* Mo2 Re1 Si1 [P4_2/mmc, #131]: PBEsol formation energy -0.23 eV per atom
* Mo1 O4 Sn1 [I4_1md, #109]: N12 (remark: not the ground state; doubtful: it includes the strain energy of another functional's geometry) formation energy -1.68 eV per atom